First-principles data

formula	symmetry	method	result
Sc3Mg2Ru	Cmmm	r2SCAN	shortest Sc–Ru distance 2.75 Å; shortest Sc–Mg distance 2.87 Å
Cu2Au5Ga	I4/mmm, #139	r2SCAN	NN Au–Au separation 2.80 Å; shortest Au–Ga distance 2.80 Å; shortest Cu–Au distance 2.80 Å
K2Sc2UTe6	C2/m, #12	r²SCAN+rVV10	shortest Sc–Te distance 2.94 Å; shortest U–Te distance 3.05 Å; shortest K–Te distance 3.46 Å
BaPtGe2	Cmcm, #63	r2SCAN	shortest Pt–Ge distance 2.52 Å; shortest Ba–Ge distance 3.37 Å